Computed values

r2SCAN predicts that FeVP2O8F2 [P-1] has a cell volume V of 161.7 Å³, a number of formula units Z of 1 and a volume per atom of 11.55 Å³.
r2SCAN gives LaCo$_2$ [#160] a unit cell volume (hexagonal axes) of 301.7 Å³ and a number of atoms in the cell of 18.
HSE06+D3 predicts that HfS$_2$ (hafnium disulphide) [#166] has a unit cell volume (hexagonal axes) of 195.6 Å³ and a number of formula units Z of 3.
r2SCAN gives Mo4C [P4/nmm] a volume of the conventional unit cell (10 atoms) of 135.4 Å³ and a volume per atom of 13.54 Å³.
PBEsol gives Nb4AlC2P [P-6m2] a unit cell volume (Z = 1) of 111.0 Å³.
r2SCAN gives NaFeHf$_2$O$_6$ [#38] (remark: not the ground state) a cell volume (20 atoms) of 273.3 Å³.
SevenNet-l3i5 (machine-learned potential) predicts that MnCoPd3Cu3 [Pmm2] has a volume of the conventional unit cell of 109.2 Å³ and a number of formula units Z of 1.
HSE06 predicts that Cd$_2$Zn$_2$Se$_3$Te [#6] has a unit cell volume of 219.8 Å³, a number of formula units Z of 1 and a volume per atom of 27.47 Å³.
PET-OMAD-S (machine-learned potential) gives Sc$_3$TaSn$_2$ [#164] a unit cell volume of 122.7 Å³ and a number of formula units Z of 1.
PBE gives MgZn$_4$CdO$_6$ [#156] a unit-cell volume of 155.9 Å³ and a number of atoms in the cell of 12.
r2SCAN gives LaScCu₂Si₂ [P3̄m1, #164] a unit-cell volume of 110.2 Å³, a number of atoms in the cell of 6 and a volume per atom of 18.37 Å³.
r2SCAN predicts that TaTiNbN3 [I4mm] has a unit cell volume (Z = 2) of 123.8 Å³.